At the DFT (r2SCAN) level, a neutral vacancy on the zinc sublattice in LaAu3Zn2 (P6/mmm) shows a net magnetic moment of the vacancy supercell relative to the pristine supercell of 0.00 μB.
At the DFT (r2SCAN) level, a neutral O vacancy in AgCd2AlO4 (I-42m) shows a net magnetic moment of the vacancy supercell relative to the pristine supercell of 0.00 μB.